Computed values

Ca3Al2(SeO3)6 [#167], absolute temperature 600 K | r2SCAN | phonon frequency at which cumulative κ_lat reaches 50% of the total 51 cm-1 | phonon frequency at which cumulative κ_lat reaches 90% of the total 105 cm-1
AgMn3O8 [#12], absolute temperature 300 K | r²SCAN+U | phonon frequency at which cumulative κ_lat reaches 50% of the total 60 cm-1 | phonon frequency at which cumulative κ_lat reaches 90% of the total 204 cm-1
CuZnPtO4 [#74], absolute temperature 300 K | r2SCAN | phonon frequency at which cumulative κ_lat reaches 50% of the total 59 cm-1 | phonon frequency at which cumulative κ_lat reaches 90% of the total 137 cm-1
Mo2SeS3 [P-6m2], at 600 K | r²SCAN+rVV10 | phonon frequency at which cumulative κ_lat reaches 50% of the total 105 cm-1 | phonon frequency at which cumulative κ_lat reaches 90% of the total 164 cm-1
Sr6YAl(BO3)6 [#148], absolute temperature 600 K | r2SCAN | phonon frequency at which cumulative κ_lat reaches 50% of the total 57 cm-1 | phonon frequency at which cumulative κ_lat reaches 90% of the total 155 cm-1
NaHoS2 [#166], absolute temperature 300 K | r2SCAN | phonon frequency at which cumulative κ_lat reaches 50% of the total 68 cm-1 | phonon frequency at which cumulative κ_lat reaches 90% of the total 133 cm-1
MgZnSeS [#160], absolute temperature 300 K | r2SCAN | phonon frequency at which cumulative κ_lat reaches 50% of the total 54 cm-1 | phonon frequency at which cumulative κ_lat reaches 90% of the total 136 cm-1
BCAO [#148], absolute temperature 300 K | r²SCAN+U | phonon frequency at which cumulative κ_lat reaches 50% of the total 53 cm-1 | phonon frequency at which cumulative κ_lat reaches 90% of the total 198 cm-1
WMoTe3Se [#156], absolute temperature 300 K | r²SCAN+rVV10 | phonon frequency at which cumulative κ_lat reaches 50% of the total 55 cm-1 | phonon frequency at which cumulative κ_lat reaches 90% of the total 93 cm-1
Fr2TcCl6 [#225], absolute temperature 300 K | r²SCAN+rVV10 | phonon frequency at which cumulative κ_lat reaches 50% of the total 25 cm-1 | phonon frequency at which cumulative κ_lat reaches 90% of the total 45 cm-1
strontium nitride chloride [#166], absolute temperature 600 K | r2SCAN | phonon frequency at which cumulative κ_lat reaches 50% of the total 74 cm-1 | phonon frequency at which cumulative κ_lat reaches 90% of the total 147 cm-1
CaZnSi2N4 [#82], absolute temperature 600 K | r2SCAN | phonon frequency at which cumulative κ_lat reaches 50% of the total 81 cm-1 | phonon frequency at which cumulative κ_lat reaches 90% of the total 412 cm-1